Calculated properties

Meep, on PBEsol gives Ho4GaS3 [Pm-3m] (gap: HSE06, wavelength: 365, period: 100, width: 30, height: 150) a wire-grid extinction ratio (ER) at λ = 365 nm of 15.2 dB and an optical transmission through the wire-grid polarizer (WGP) at 365 nm of 65 %.

Meep, on r²SCAN with the gap of HSE06 predicts that Mg3UN4 [Cmmm, orthorhombic] has a wire-grid extinction ratio (ER) at λ = 365 nm of 3.9 dB and an optical transmission through the wire-grid polarizer (WGP) at 365 nm of 90 %.

Meep, on r²SCAN+D4 with the gap of HSE06 predicts that Bi2CdS4 [R-3m, rhombohedral] has a wire-grid extinction ratio (ER) at λ = 365 nm of 40.0 dB and an optical transmission through the wire-grid polarizer (WGP) at 365 nm of 49 %.